r²SCAN+D3(BJ)-ATM+SOC gives the (010) surface of Y2IrSi (space group Amm2) (10.3 Å film) (remark: doubtful: it includes the strain energy of another functional's geometry) a surface energy γ of 1.62 J/m^2.

DFT (r2SCAN) gives Na2 O1 S2 Ti1 (space group P2_1/c, no. 14) a B/G ratio of 1.81, a speed of sound (longitudinal) of 4.83 km/s, a transverse speed of sound of 2.73 km/s, a mean sound velocity v_m of 3.03 km/s, a Debye temperature θ_D of 330 K and a minimal lattice thermal conductivity (k_min) of 0.76 W/(m·K).

DFT (r2SCAN) gives Al2 Ni1 S4 (space group P4_122, no. 91) (at 300 K) an intragranular κ_lat along the a axis (grain size 100 nm) of 5.3 W/(m·K), a κ_L along b in a single 100 nm grain of 5.3 W/(m·K) and a c-axis κ_ph within one 100 nm crystallite of 5.6 W/(m·K).

r²SCAN+rVV10 gives Br1 Sb1 Zn2 (space group I-42d, no. 122) an occupation n_4p per Br atom of 5.6 and a band center ε_4p − E_VBM of occupied Br states of -3.88 eV.